First-principles data

[vdW-DF3-opt2] MoPt2Se8Sn (P2/m) (remark: doubtful: it includes the strain energy of another functional's geometry): enthalpy of formation = -0.3 eV atom⁻¹